compound  space group  method  K0 [GPa]
AlGa3Bi4S8  P-1  MACE-MPA-0 (machine-learned potential)  74